DFT results

## NaScAg2Cl6 [R3], at 6 gigapascals
PET-MAD-S 1.6 (machine-learned potential) results
volume per atom: 20.9 A^3/atom

## Au4In7Cu [P-43m]
hybrid DFT (HSE06) results
volume per atom: 22.8 A^3/atom

## CsHg2NbMo2Te2Se4 [Cm]
r2SCAN+rVV10 results
volume per atom: 25.3 A^3/atom

## TiMo5 [Cmmm]
PET-OMat-S (machine-learned potential) results
volume per atom: 15.7 A^3/atom

## K2Cu2IrO6 [R-3m]
r2SCAN+U results
volume per atom: 14.2 A^3/atom

## K2U2HfSe6 [C2/m]
r2SCAN+rVV10 results
volume per atom: 30.7 A^3/atom

## ScIn3S6 [R-3]
r2SCAN+rVV10 results
volume per atom: 21.8 A^3/atom

## Sc2CrCu9 [P4/mmm]
DFT (PBEsol) results
volume per atom: 13.4 A^3/atom